Task: estimate the r2SCAN result for hexagonal Ca₃AgIn₃Si₂ (P6̄2m, hexagonal).
Answer: Drude plasma energy ħΩ_p 3.08 eV, rms electron group velocity at E_F 6.95 ×10⁵ m/s, ρλ 37.2 ×10⁻¹⁶ Ω m², lowest plasma frequency ω_p 3.02 eV, maximum plasma energy ħω_p 3.20 eV and ρ × λ (best axis) 31.7 ×10⁻¹⁶ Ω m²

Q: What does r2SCAN+rVV10 give for monoclinic Sn₄AsSe₇ (Cm, monoclinic)?
A: The Drude plasma energy ħΩ_p is 1.87 eV, the rms electron group velocity at E_F is 3.23 ×10⁵ m/s, the ρλ is 50.0 ×10⁻¹⁶ Ω m², the lowest plasma frequency ω_p is 1.02 eV, the maximum plasma energy ħω_p is 2.30 eV and the ρ × λ (best axis) is 36.0 ×10⁻¹⁶ Ω m².

Q: What does r2SCAN give for Sr2Ru2BP2 (C2/m)?
A: The Drude plasma energy ħΩ_p is 3.42 eV, the rms electron group velocity at E_F is 5.15 ×10⁵ m/s, the ρλ is 23.1 ×10⁻¹⁶ Ω m², the lowest plasma frequency ω_p is 1.47 eV, the maximum plasma energy ħω_p is 5.15 eV and the ρ × λ (best axis) is 10.3 ×10⁻¹⁶ Ω m².

Task: estimate the r2SCAN result for rhombohedral Hf₃Ti₄TaN₈ (R3̄m, rhombohedral).
Answer: Drude plasma energy ħΩ_p 6.90 eV, rms electron group velocity at E_F 6.93 ×10⁵ m/s, ρλ 7.47 ×10⁻¹⁶ Ω m², lowest plasma frequency ω_p 6.86 eV, maximum plasma energy ħω_p 6.92 eV and ρ × λ (best axis) 7.42 ×10⁻¹⁶ Ω m²

Q: What does r2SCAN give for orthorhombic Sr₄GaP (Cmmm, orthorhombic)?
A: The Drude plasma energy ħΩ_p is 2.16 eV, the rms electron group velocity at E_F is 4.64 ×10⁵ m/s, the ρλ is 50.5 ×10⁻¹⁶ Ω m², the lowest plasma frequency ω_p is 2.06 eV, the maximum plasma energy ħω_p is 2.30 eV and the ρ × λ (best axis) is 47.7 ×10⁻¹⁶ Ω m².

Q: What does r2SCAN give for Hf4Zr2In3C3 (C2/c)?
A: The Drude plasma energy ħΩ_p is 3.82 eV, the rms electron group velocity at E_F is 6.43 ×10⁵ m/s, the ρλ is 22.5 ×10⁻¹⁶ Ω m², the lowest plasma frequency ω_p is 1.84 eV, the maximum plasma energy ħω_p is 4.50 eV and the ρ × λ (best axis) is 16.7 ×10⁻¹⁶ Ω m².

Task: estimate the r2SCAN result for triclinic NiRh₆Ir₂ (P1̄, triclinic).
Answer: Drude plasma energy ħΩ_p 4.49 eV, rms electron group velocity at E_F 2.85 ×10⁵ m/s, ρλ 7.95 ×10⁻¹⁶ Ω m², lowest plasma frequency ω_p 4.05 eV, maximum plasma energy ħω_p 4.88 eV and ρ × λ (best axis) 6.59 ×10⁻¹⁶ Ω m²

Task: estimate the r2SCAN result for HfTa4Ru5 (P4/mmm).
Answer: Drude plasma energy ħΩ_p 4.80 eV, rms electron group velocity at E_F 4.61 ×10⁵ m/s, ρλ 11.0 ×10⁻¹⁶ Ω m², lowest plasma frequency ω_p 3.76 eV, maximum plasma energy ħω_p 5.24 eV and ρ × λ (best axis) 9.56 ×10⁻¹⁶ Ω m²

Task: estimate the r2SCAN result for monoclinic Pd₅Te (C2/m, monoclinic).
Answer: Drude plasma energy ħΩ_p 4.45 eV, rms electron group velocity at E_F 4.25 ×10⁵ m/s, ρλ 12.0 ×10⁻¹⁶ Ω m², lowest plasma frequency ω_p 3.67 eV, maximum plasma energy ħω_p 5.04 eV and ρ × λ (best axis) 10.7 ×10⁻¹⁶ Ω m²

Task: estimate the r2SCAN result for orthorhombic MgRh₂Al₁₀ (Cmcm, orthorhombic).
Answer: Drude plasma energy ħΩ_p 2.99 eV, rms electron group velocity at E_F 5.32 ×10⁵ m/s, ρλ 31.3 ×10⁻¹⁶ Ω m², lowest plasma frequency ω_p 2.49 eV, maximum plasma energy ħω_p 3.21 eV and ρ × λ (best axis) 27.8 ×10⁻¹⁶ Ω m²

Q: What does r2SCAN give for orthorhombic BaPd₃In₅ (Cmcm, orthorhombic)?
A: The Drude plasma energy ħΩ_p is 3.84 eV, the rms electron group velocity at E_F is 5.57 ×10⁵ m/s, the ρλ is 20.1 ×10⁻¹⁶ Ω m², the lowest plasma frequency ω_p is 2.96 eV, the maximum plasma energy ħω_p is 4.80 eV and the ρ × λ (best axis) is 13.5 ×10⁻¹⁶ Ω m².

Task: estimate the r2SCAN result for orthorhombic Ba₃Ag₂Sn₃ (Cmcm, orthorhombic).
Answer: Drude plasma energy ħΩ_p 2.17 eV, rms electron group velocity at E_F 3.00 ×10⁵ m/s, ρλ 34.5 ×10⁻¹⁶ Ω m², lowest plasma frequency ω_p 1.41 eV, maximum plasma energy ħω_p 2.90 eV and ρ × λ (best axis) 22.1 ×10⁻¹⁶ Ω m²

Task: estimate the r2SCAN+rVV10 result for AsTe (Fm-3m).
Answer: Drude plasma energy ħΩ_p 11.47 eV, rms electron group velocity at E_F 16.5 ×10⁵ m/s and ρλ 6.24 ×10⁻¹⁶ Ω m²

Task: estimate the r2SCAN result for monoclinic Na₃Li₂RuO₆ (C2/m, monoclinic).
Answer: Drude plasma energy ħΩ_p 0.97 eV, rms electron group velocity at E_F 1.14 ×10⁵ m/s, ρλ 64.9 ×10⁻¹⁶ Ω m², lowest plasma frequency ω_p 0.84 eV, maximum plasma energy ħω_p 1.12 eV and ρ × λ (best axis) 52.1 ×10⁻¹⁶ Ω m²

Task: estimate the r2SCAN result for tetragonal La₂MgRh₃Sb₄ (P4̄m2, tetragonal).
Answer: Drude plasma energy ħΩ_p 3.70 eV, rms electron group velocity at E_F 5.74 ×10⁵ m/s, ρλ 21.6 ×10⁻¹⁶ Ω m², lowest plasma frequency ω_p 2.44 eV, maximum plasma energy ħω_p 4.18 eV and ρ × λ (best axis) 17.5 ×10⁻¹⁶ Ω m²

Task: estimate the r2SCAN+rVV10 result for tetragonal Ce₂PdCuSb₄ (P4̄m2, tetragonal).
Answer: Drude plasma energy ħΩ_p 3.18 eV, rms electron group velocity at E_F 3.64 ×10⁵ m/s, ρλ 20.1 ×10⁻¹⁶ Ω m², lowest plasma frequency ω_p 1.85 eV, maximum plasma energy ħω_p 3.67 eV and ρ × λ (best axis) 15.8 ×10⁻¹⁶ Ω m²